Compound & Space group & Functional & Critical temperature for superconductivity with Coulomb parameter μ* = 0.10 [K] & Critical temperature for superconductivity with Coulomb parameter μ* = 0.16 [K] \\
\hline
BiBa2 & I4/mmm, No. 139 & PBEsol with spin–orbit coupling & 0.87 & 0.29 \\